Calculated properties

| Compound | Space group | Method | Result |
|---|---|---|---|
| CuCo₂O₄ | Cm, monoclinic | r2SCAN+U | cell volume V (Z = 4) 266.6 Å³; volume per atom 9.520 Å³ |
| LuGaO₃ | C2/m, monoclinic | r²SCAN | unit cell volume (20 atoms) 258.5 Å³ |
| Sn₄SSe₂Te | Pmmm, orthorhombic | GGA-PBEsol | cell volume 213.8 Å³; number of formula units Z 1; volume per atom 26.73 Å³ |
| BaHfPb₂O₆ | P4mm, tetragonal | HSE | cell volume (Z = 1) 148.4 Å³ |